Calculated properties

[GAM] In2NP (P3m1): conventional cell volume (12 atoms) = 255.5 Å³
[PET-OMat-S+D3(BJ) (machine-learned potential)] Li4PH (I41/a): cell volume = 315.7 Å³, number of atoms in the cell = 24
[DFT-r2SCAN] monoclinic Ti4N5 (C2/m): volume of the conventional unit cell (36 atoms) = 373.3 Å³
[DFT-PBEsol] K2NiF4-type Ba2RuO4 (I4/mmm): cell volume V = 205.9 Å³, number of atoms in the cell = 14
[SOGGA] rhombohedral Cd2Hg2Zn3Te7 (R3m): unit cell volume (hexagonal axes) = 1309 Å³, number of formula units Z = 3
[SG4] rhombohedral Pb3CdS2Se2 (R3m): volume of the unit cell (hexagonal axes) = 606.0 Å³, number of atoms in the cell = 24
[DFT-PBEsol] monoclinic Li2TlRhO4 (P2/m): unit-cell volume = 85.66 Å³, number of formula units Z = 1
[DFT-r2SCAN] tetragonal CuTaN2 (P4/mmm): unit-cell volume (4 atoms) = 40.11 Å³
[MACE-MPA-0 (machine-learned potential)] rhombohedral SnNb2O6 (R3): conventional cell volume (hexagonal axes, 81 atoms) = 1166 Å³
[r2SCAN+rVV10] berlinite-type BPO4: unit cell volume (Z = 3) = 169.4 Å³
[DFT-r2SCAN] tetragonal SrCuSb (P4/nmm): cell volume V (Z = 2) = 154.0 Å³
[r2SCAN+rVV10] Zr(BH4)4 (P-43m): cell volume = 191.7 Å³, number of formula units Z = 1
[DFT-PBE] CuNiO2 (Pmmm): conventional cell volume = 37.53 Å³, number of formula units Z = 1, volume per atom = 9.383 Å³
[MACE-MPA-0 (machine-learned potential)] orthorhombic PtNiCu3 (Imm2): unit cell volume = 125.8 Å³, number of formula units Z = 2
[PET-OMAD-S (machine-learned potential)] monoclinic Cu2ZnGeS4 (C2): unit cell volume = 290.8 Å³, number of atoms in the cell = 16, volume per atom = 18.17 Å³
[DFT-PBEsol] monoclinic GaAlB2Sb4 (Cm): cell volume = 365.3 Å³, number of atoms in the cell = 16, volume per atom = 22.83 Å³
[DFT-PBEsol] Li3Cu (Pm-3m): unit cell volume (Z = 1) = 58.92 Å³
[DFT-PBE] monoclinic Zr2Pt2SiGe3 (Pm): cell volume V (8 atoms) = 142.3 Å³
[DFT-r2SCAN] Li3NiH6 (R-3m): volume of the unit cell (hexagonal axes, Z = 3) = 238.2 Å³, volume per atom = 7.940 Å³
[DFT-PBEsol] trigonal Mg6Te5S (P31m): conventional cell volume = 375.2 Å³, number of atoms in the cell = 12, volume per atom = 31.27 Å³
[MACE-MPA-0 (machine-learned potential)] tetragonal La4Sc (I4/mmm): cell volume (10 atoms) = 344.1 Å³
[DFT (LDA)] orthorhombic Rh2S3 (Pbcn): volume of the unit cell (20 atoms) = 300.0 Å³
[r2SCAN+rVV10] SbBiTeSe2 (Cm): conventional cell volume = 606.7 Å³, number of formula units Z = 4
[DFT-HSE06] monoclinic ZrTa3Pt2Ge4 (Cm): unit cell volume (Z = 2) = 334.4 Å³
[DFT-PBEsol] trigonal Y3HfAl8 (P3m1): unit cell volume = 229.1 Å³, number of formula units Z = 1, volume per atom = 19.09 Å³
[DFT-r2SCAN] W2Co (Fmmm): volume of the unit cell = 167.6 Å³, number of formula units Z = 4, volume per atom = 13.97 Å³
[DFT-r2SCAN] scheelite LuNbO4: cell volume V (24 atoms) = 285.1 Å³
[DFT-r2SCAN] triclinic Fe9Sn (P-1): unit cell volume = 125.3 Å³, number of atoms in the cell = 10
[MACE-MPA-0 (machine-learned potential)] ScInN2 (P3m1): unit cell volume = 60.93 Å³, number of formula units Z = 1
[DFT-r2SCAN] cubic Li2RhGa (F-43m): unit cell volume = 211.3 Å³, number of formula units Z = 4, volume per atom = 13.20 Å³
[r2SCAN+rVV10] trigonal Hf3Te2 (P-3m1): cell volume V (5 atoms) = 126.9 Å³
[EAM (force field)] rhombohedral Al4NiAg3 (R-3m) (remark: doubtful: it relaxed to a cell whose proportions differ from the given one's by over 8%): unit cell volume (hexagonal axes) = 385.4 Å³, number of formula units Z = 3